Y2Zn17 [R-3m]
functional: MACE-MPA-0 (machine-learned potential)
cell volume (hexagonal axes, Z = 3): 911.2 Å³

LT-TiPtGe
functional: GGA-PBEsol
unit cell volume: 207.3 Å³
number of formula units Z: 4

δ-MoN [P63mc]
functional: r²SCAN
cell volume V: 160.6 Å³
number of formula units Z: 8

Mg2Hg2SSe3 [P3m1]
functional: r²SCAN
cell volume V: 216.0 Å³
number of formula units Z: 1